Simulation summary

Crystal	Symmetry	System	Theory	Remark	Result
Hg2SiS4	I-42m	-	SevenNet-0+D3(BJ) (machine-learned potential)	-	lowest ω_opt(Γ) (< 0 if imaginary) 34.72 cm^-1
LuInW2O8	No. 164	-	PET-OMat-S (machine-learned potential)	-	lowest ω_opt(Γ) (< 0 if imaginary) 10.23 cm^-1
SrMg5	P6/mmm	-	GGA-PBEsol	-	lowest ω_opt(Γ) (< 0 if imaginary) 52.55 cm^-1
ordered AlP0.4As0.6	No. 5	-	r²SCAN	-	lowest ω_opt(Γ) (< 0 if imaginary) 129.1 cm^-1
SiF4	No. 217	under 6 GPa	HSE06+D3	-	lowest ω_opt(Γ) (< 0 if imaginary) 205.6 cm^-1
NaSrLaBr6	No. 143	-	HSE06	-	lowest ω_opt(Γ) (< 0 if imaginary) 52.53 cm^-1
Mg4Cd2TeSe5	No. 1	uniaxial strain ε = +2% along [001]	r²SCAN	-	lowest ω_opt(Γ) (< 0 if imaginary) 42.58 cm^-1; mean clamped-ion dielectric constant 5.006; mean long-wavelength refractive index 2.237
CaAuPdGe2	No. 119	-	PET-OMat-S (machine-learned potential)	-	lowest ω_opt(Γ) (< 0 if imaginary) 43.66 cm^-1
InAlWS6	No. 163	-	PET-MAD-S 1.6 (machine-learned potential)	-	lowest ω_opt(Γ) (< 0 if imaginary) -29.16 cm^-1
TaWS2Se2	No. 156	-	optB88-vdW	-	lowest ω_opt(Γ) (< 0 if imaginary) 21.04 cm^-1
CaZnO2	P4/mmm	-	optB88-vdW+U	-	lowest ω_opt(Γ) (< 0 if imaginary) -231.1 cm^-1
RuRh5	No. 65	-	GGA-PBEsol	-	lowest ω_opt(Γ) (< 0 if imaginary) 160.4 cm^-1
CsCdTlCl6	No. 149	-0.75% (0001) biaxial strain	GGA-PBEsol	-	lowest ω_opt(Γ) (< 0 if imaginary) 42.17 cm^-1; mean clamped-ion dielectric constant 2.988; mean long-wavelength refractive index 1.728
Y2NBi	No. 129	-1% (110) biaxial strain	r²SCAN	-	lowest ω_opt(Γ) (< 0 if imaginary) 51.13 cm^-1
AgCuAl2Se4	No. 82	under 4 GPa	GGA-PBEsol	-	lowest ω_opt(Γ) (< 0 if imaginary) 28.45 cm^-1
MoTiAl2	No. 123	-	HISS	doubtful: differences from other cells or methods may come from unequal k-meshes, smearings or other settings	lowest ω_opt(Γ) (< 0 if imaginary) 222.6 cm^-1